Within r²SCAN with HSE06 band edges, the point defect Si_Zn in wurtz-kesterite copper zinc silicon sulfide (in the growth that favours it most) (remark: further charges may be stable) is found to have a defect formation energy E^f for a mid-gap Fermi level of 2.19 eV.

Within r²SCAN with HSE06 band edges, the point defect Li_Zn in Zn4O(AsO4)2 (space group P2_1/c) (site 4e at 0.02 0.19 0.01, in the growth that favours it most) (remark: further charges may be stable) is found to have a defect formation energy E^f for a mid-gap Fermi level of 1.16 eV.

Within r²SCAN with HSE06 band edges, the point defect As_Si in hexagonal diamond silicon (in the growth that favours it most) is found to have a defect formation energy E^f for a mid-gap Fermi level of 0.52 eV.

Within r²SCAN with HSE06 band edges, the point defect Te_Al in ScAlTeO6 (space group P-31c) (in the growth that favours it most) (remark: further charges may be stable) is found to have a defect formation energy E^f for a mid-gap Fermi level of 2.55 eV.

The point defect C_As in Be2SnGeAs4 (space group I-4) (in the growth that favours it most) was studied in r²SCAN with HSE06 band edges, where its defect formation energy E^f for a mid-gap Fermi level equals 2.05 eV.

P on Si's site in CaAg2SiSe4 (space group I222) (in the growth that favours it most) was studied in r²SCAN+rVV10 with HSE06 band edges, where its defect formation energy E^f for a mid-gap Fermi level equals 0.97 eV.

Within r²SCAN with HSE06 band edges, the point defect Bi_i in Bi6SeO12 (space group R-3) (in equilibrium with the phases into which the crystal would decompose) (remark: further charges may be stable) is found to have a defect formation energy E^f for a mid-gap Fermi level of 2.35 eV.

Within r²SCAN with HSE06 band edges, Cl on Se's site in YSeF (space group P21/m) (site 2e at 0.16 0.25 0.99, in the growth that favours it most) (remark: further charges may be stable) is found to have a defect formation energy E^f for a mid-gap Fermi level of -0.33 eV.